DFT results

Within r2SCAN+U, triclinic CoBO₃ (P-1) is found to have a mean atomic volume of 12 Å³ per atom.
Within r2SCAN meta-GGA, tetragonal Zr₃TcZn₂ (P4/mmm) is found to have a formation energy from the elements of -0.4 eV atom⁻¹.
Within r2SCAN+rVV10, triclinic C₁₈H₁₆MnN₅O₄ (P-1) is found to have an elastic constant C45 of 3.9 GPa, an elastic constant C46 of -2.0 GPa and an elastic constant C56 of -0.8 GPa.
trigonal Fr₃RbHg₂F₉ (P-3m1) was studied in HSE06 hybrid DFT, where its calculated E_gap equals 0.0 eV.
Within r2SCAN meta-GGA, Y2MgIr4Sn3 (P-4m2) is found to have a 5p orbital population per Sn atom (occupied states) of 2.9 and a tin 5p band centre (filled states only, Fermi level at zero) of -3.74 eV.
Within SG4, tetragonal CsHg₄P₂As (P4/mmm) is found to have a GH of 8.19 GPa, an E_VRH of 22.21 GPa, a stiffness matrix element C11 of 42.62 GPa, a stiffness matrix element C12 of 27.55 GPa, a stiffness matrix element C13 of 19.08 GPa and a stiffness matrix element C33 of 27.00 GPa.
An atomically thin sheet of orthorhombic Sb₃AsS₆ (Pmc2₁) (2L) was studied in rVV10, where its average nearest-neighbor distance equals 2.489 Å, its thickness between the outermost atoms equals 11.00 Å and its mean spacing of neighbouring layers equals 5.968 Å.
Within r2SCAN+rVV10 shifted to the HSE06 gap, rhombohedral C₁₂H₂₈Br₁₂Cu₆N₄Pb (R-3) is found to have a static index of refraction (electronic only) of 1.89, an optical permittivity ε_opt of 3.57, a refractive index at 589 nm of 1.94, a long-wavelength Δn of 0.030, an optical birefringence at 589 nm of 0.033 and a νd of 24.
CaSeO4 (Cmce) was studied in r2SCAN meta-GGA, where its total (electronic + ionic) dielectric constant equals 7.
Within DFT-LDA, cubic Nb₂FeMn (Fm-3m) is found to have a lowest Γ-point phonon frequency excluding acoustic modes (imaginary reported as negative) of 206.7 cm^-1.
Within r2SCAN meta-GGA, Ga2Al3O8 (C2/m) is found to have a square root of the per-axis mean-square displacement (MSD) of Ga at 0 K of 0.037 Å, a square root of the per-axis mean-square displacement (MSD) of Al at 0 K of 0.044 Å and a square root of the per-axis mean-square displacement (MSD) of O at 0 K of 0.051 Å.
Within Ziman's formula (on r2SCAN's electron-phonon coupling, with PBEsol's spin-orbit correction), TaAl2 (Pnma) is found to have a relative increase in electron-phonon resistivity with temperature at room temperature in r²SCAN (spin-orbit correction included, if any) of 0.379 % per K.
Within MACE-MPA-0 (machine-learned potential), trigonal Ga₆Al₂N₇P (P3m1) is found to have a stiffness matrix element C44 of 68.42 GPa, a Poisson's ratio (Voigt–Reuss–Hill average) of 0.258 and a hardness (Vickers, empirical estimate) of 12.24 GPa.
orthorhombic SrAu₂GeSe₄ (I222) was studied in r2SCAN+rVV10 and r2SCAN, where its elastic constant C44 equals 5.5 GPa, its elastic constant C55 equals 14.0 GPa and its elastic constant C66 equals 8.3 GPa.
Within r2SCAN+rVV10 with HSE06 band edges, a Co-on-Ca substitution (CoCa) in orthorhombic Ba₂CaBi₂ (Cmc2₁) is found to have a number of unpaired electrons in the +1 charge state of 4, a number of unpaired electrons in the 0 charge state of 3 and a number of unpaired electrons in the -1 charge state of 2.
Within r2SCAN meta-GGA, Zr₂InN MAX phase (T/K = 600) is found to have a cutoff frequency for 50% of the phonon heat transport of 104 cm^-1 and a cutoff frequency for 90% of the phonon heat transport of 183 cm^-1.